Compound	Symmetry	Theory	Vibrational Helmholtz free energy at 50 K [meV atom⁻¹]	Vibrational Helmholtz free energy at 100 K [meV atom⁻¹]	Vibrational Helmholtz free energy at 200 K [meV atom⁻¹]	Vibrational Helmholtz free energy at 298 K [meV atom⁻¹]	Vibrational Helmholtz free energy at 600 K [meV atom⁻¹]	Vibrational Helmholtz free energy at 1000 K [meV atom⁻¹]
Ti(PO4)F	C2/c	r2SCAN	88	87	80	67	-5	-153
YAg3Te3	R-3	r2SCAN+rVV10	15	6	-27	-72	-255	-557
CsCl-type RhIn	Pm-3m	r2SCAN	25	21	-1	-34	-180	-432
F6 Fe1 Na1 Sr1	No. 19	r2SCAN+U	46	44	30	6	-104	-309
As1 La1 O2 Ti1	No. 63	r2SCAN	47	45	32	10	-97	-297
Li5 O6 Tc1	No. 12	r2SCAN	73	72	67	55	-18	-169
Al7 Mg5 O16	No. 10	r2SCAN	82	82	78	68	5	-132
Heusler NdAg₂In	-	r2SCAN	15	6	-26	-71	-252	-553